[r2SCAN meta-GGA] RaBi2F8 (C2/m): hull distance = 0.0 meV/atom, cohesive energy per atom = 4.23 eV atom⁻¹, density = 7.68 g/cc, ΔH_f (incl. SOC) = -2.933 eV atom⁻¹
[r2SCAN meta-GGA] Nb3VC2P2 (P3m1): unscreened Drude ħω_p = 4.47 eV, lowest plasmon frequency = 22.04 eV, solar absorptance α_s (opaque) = 43 %, visible transmittance T_vis at a film thickness of 10 nm = 24 %, width of the hyperbolic frequency range = 0.00 eV, ⟨ε_2^inter⟩ (800–2500 nm) = 37
[TASK] InGaB2Sb4 (Amm2): theoretical E_gap = 0.0 eV
[r2SCAN meta-GGA] SrCu2GeS4 (I-42m), (001) surface: E_surf = 0.3 J/m²
[OFR2] Mo3Rh2Ni (P-6m2): formation energy per atom = 0.0 eV atom⁻¹
[rev-vdW-DF2] EuSe2 (I4/mcm): formation energy per atom = -1.4 eV atom⁻¹
[r²SCAN+rVV10 shifted to the HSE06 gap] C10H6B2N4F4 (C2/m): refractive index extrapolated to infinite wavelength = 1.73, high-frequency dielectric constant ε_∞ = 3.00, optical constant n at 589 nm = 1.77, zero-frequency electronic birefringence Δn(0) = 0.546, birefringence at 589 nm = 0.603, Abbe's number = 26
[r2SCAN meta-GGA] HfTi6Bi (Amm2): 5d-projected local density of states at the Fermi level per eV per hafnium atom = 0.65, 3d-projected local density of states at the Fermi level per eV per titanium atom = 1.10, 6s-projected local density of states at the Fermi level per eV per bismuth atom = 0.013, 6p-projected local density of states at the Fermi level per eV per bismuth atom = 0.15
[HSE06 hybrid DFT] MgZnTi2O6 (R3): bulk modulus calculated with the HSE06 hybrid functional = 185.6 GPa, G_HSE06 = 80 GPa, E (HSE06) = 210 GPa
[r2SCAN meta-GGA] Mg2Pd4Al3 (C2/m): ρλ product along the least favorable axis = 12.8 ×10⁻¹⁶ Ω m²
[r²SCAN+rVV10] Sn2ClF3 (P21/m): hull distance = 33 meV/atom, cohesive energy per atom = 3.95 eV atom⁻¹, density = 4.54 g/cc, ΔH_f (incl. SOC) = -2.123 eV atom⁻¹
[r²SCAN+rVV10] amorphous C48Si39N13 at 2.506 g/cm³ (remark: a learned potential made the glass): glass-limit thermal conductivity at 300 K from Cahill's formula = 1.5 W/(m·K), high-temperature k_min from the Cahill model = 2.2 W/(m·K), longitudinal acoustic (LA) sound velocity v_LA = 9.70 km/s, shear sound velocity = 5.75 km/s
[r2SCAN meta-GGA] RaNb5O8 (P4/m): DOS at E_F with SOC = 0.14 per eV per atom
[r2SCAN meta-GGA] MgCdHgS3 (Imm2): density = 4.869 g/cc, average nearest-neighbor distance ⟨d_NN⟩ = 2.502 Å, a-axis lattice constant = 4.130 Å, cell length b = 4.132 Å, unit cell dimension c = 17.33 Å, average distance from the S site to its 4 nearest neighbors = 2.521 Å
[HSE06+SOC] Cd5(BO3)3F (Cm), electrons as charge carriers: absolute Seebeck coefficient S(T = 900 K) at doping level N = 1e+18 cm⁻³ = -518 μV K⁻¹, absolute Seebeck coefficient S(T = 900 K) at doping level N = 1e+19 cm⁻³ = -322 μV K⁻¹, absolute Seebeck coefficient S(T = 900 K) at doping level N = 1e+20 cm⁻³ = -143 μV K⁻¹
[MGGAC] Lu4ZrAg5 (P4/mmm), +5.4% shear deformation between [001] and [110]: DOS within ~0.2 eV of E_F = 0.789 states/eV per atom